Computed values

The (10-11) surface of Zr2Co3Ir (R-3m) (ending in Co2Ir over Zr and, on the other side, ending in Zr over Co) was studied in DFT-r2SCAN, where its mean surface energy equals 2.39 J/m² and its mean tensile surface stress averaged over directions equals 1.4 N/m.